Computed values

r2SCAN with HSE06 band edges predicts that nitrogen incorporated on the germanium sublattice (N_Ge) in Al₂GeSe [I4̄2d] has a no-phonon line energy for hole trapping by the defect in charge state -1 of 0.94 eV, a structural relaxation energy after a defect of charge -1 captures a hole of 0.43 eV, an average phonon energy ⟨ħω⟩ for hole trapping at a defect of charge -1 of 24 meV, a classical nonradiative hole-trapping barrier (defect charge -1 before capture) of 0.15 eV, an Eem (radiative h⁺ capture, initial charge -1) of 0.51 eV and a FWHM at 300 K of the luminescence from hole capture by a centre of charge -1 of 0.36 eV.